{"compound": "Ca5Ag2Cd", "space_group": "I4/mcm", "method": "DFT (r2SCAN)", "unit cell volume [Å³]": 973.1, "number of formula units Z": 4}
{"compound": "NiMnPt2O6", "space_group": "#65", "method": "r2SCAN+U", "unit cell volume (20 atoms) [Å³]": 217.6}
{"compound": "Zn2Sc6O", "space_group": "#225", "method": "MS0", "unit cell volume [Å³]": 681.0, "number of atoms in the cell": 36}
{"compound": "Ga5N2PAs2", "space_group": "R3m", "method": "DFT (PBEsol)", "unit cell volume (hexagonal axes) [Å³]": 520.5, "number of formula units Z": 3}
{"compound": "GeBiSe", "space_group": "#12", "method": "r2SCAN+D3(BJ)", "unit cell volume [Å³]": 355.7, "number of formula units Z": 4, "volume per atom [Å³]": 29.64}
{"compound": "rhombohedral NiF3", "space_group": "#167", "method": "DFT (r2SCAN)", "unit cell volume (hexagonal axes, 24 atoms) [Å³]": 255.5}
{"compound": "PtAg3", "space_group": "#139", "method": "DFT (PBEsol)", "unit cell volume (8 atoms) [Å³]": 129.0, "volume per atom [Å³]": 16.13}
{"compound": "Zn2NI", "space_group": "#62", "method": "DFT (r2SCAN)", "unit cell volume [Å³]": 317.1, "number of atoms in the cell": 16, "volume per atom [Å³]": 19.82}
{"compound": "Sn4Po3Te", "space_group": "#221", "method": "DFT (r2SCAN)", "unit cell volume [Å³]": 272.2, "number of formula units Z": 1}
{"compound": "In4Ga3AlN8", "space_group": "P-4", "method": "MACE-MPA-0 (machine-learned potential)", "unit cell volume (16 atoms) [Å³]": 216.6, "volume per atom [Å³]": 13.54}
{"compound": "rhombohedral LaAlO3", "space_group": "R-3c", "method": "hybrid DFT (HSE06)", "unit cell volume (hexagonal axes, 30 atoms) [Å³]": 325.2}
{"compound": "MgSc2HfTe6", "space_group": "#141", "method": "r2SCAN+rVV10", "unit cell volume [Å³]": 2544, "number of atoms in the cell": 80, "volume per atom [Å³]": 31.80}
{"compound": "KAlRu2O6", "space_group": "#44", "method": "DFT (LDA)", "unit cell volume [Å³]": 207.7, "number of formula units Z": 2, "volume per atom [Å³]": 10.38}
{"compound": "CaB6", "space_group": "Pm-3m", "method": "rVV10", "unit cell volume (7 atoms) [Å³]": 71.05}
{"compound": "Lu6Y6Ni2CuGa3Ge6", "space_group": "P21/m", "method": "DFT (r2SCAN)", "unit cell volume [Å³]": 1049, "number of atoms in the cell": 48}
{"compound": "Mn3Fe4", "space_group": "R-3m", "method": "MEAM (force field)", "unit cell volume (hexagonal axes) [Å³]": 252.1, "number of formula units Z": 3}
{"compound": "Mo2Re2S7Te", "space_group": "#6", "method": "r2SCAN+D3(BJ)", "unit cell volume (12 atoms) [Å³]": 222.7}
{"compound": "Zr5ScVTe2", "space_group": "#38", "method": "DFT (LDA)", "unit cell volume (Z = 2) [Å³]": 368.3}
{"compound": "layered LiNbO2", "method": "MACE-MPA-0 (machine-learned potential)", "unit cell volume [Å³]": 81.23, "number of formula units Z": 2}
{"compound": "CdMg3O4", "space_group": "#6", "method": "CHGNet 0.3.0 (machine-learned potential)", "unit cell volume [Å³]": 107.7, "number of formula units Z": 1}
{"compound": "ScIrPdIn", "space_group": "#216", "method": "DFT (r2SCAN)", "unit cell volume (Z = 4) [Å³]": 272.0}
{"compound": "Rh3Bi14", "space_group": "#70", "method": "r2SCAN+rVV10", "unit cell volume (136 atoms) [Å³]": 3820, "volume per atom [Å³]": 28.09}
{"compound": "GaP", "space_group": "I4mm", "method": "DFT (PBEsol)", "unit cell volume [Å³]": 70.64, "number of atoms in the cell": 4, "volume per atom [Å³]": 17.66}
{"compound": "MgSc2O4", "space_group": "#227", "method": "DFT (r2SCAN)", "unit cell volume (56 atoms) [Å³]": 667.5}
{"compound": "K3Na3(NO2)Br5", "space_group": "P1", "method": "DFT (r2SCAN)", "unit cell volume [Å³]": 370.2, "number of atoms in the cell": 14}
{"compound": "LiAgGa2O4", "space_group": "Pc", "method": "DFT (r2SCAN)", "unit cell volume (Z = 2) [Å³]": 196.2}
{"compound": "BaSr2CaCl8", "space_group": "#47", "method": "r2SCAN+rVV10", "unit cell volume (12 atoms) [Å³]": 338.5}
{"compound": "Li2Ca5Ag", "space_group": "#123", "method": "DFT (PBE)", "unit cell volume (Z = 1) [Å³]": 258.7}
{"compound": "Hf3SiO", "space_group": "#63", "method": "DFT (PBEsol)", "unit cell volume (20 atoms) [Å³]": 308.9}
{"compound": "hexagonal MnSb", "method": "DFT (PBE)", "remark": "not the ground state", "unit cell volume [Å³]": 80.59, "number of formula units Z": 2}
{"compound": "Pd2AgTl", "space_group": "#123", "method": "DFT (r2SCAN)", "unit cell volume (Z = 1) [Å³]": 68.92}
{"compound": "ordered Sn0.2Ge0.6Si0.2", "space_group": "#160", "method": "DFT (LDA)", "unit cell volume (hexagonal axes) [Å³]": 715.0, "number of atoms in the cell": 30, "volume per atom [Å³]": 23.83}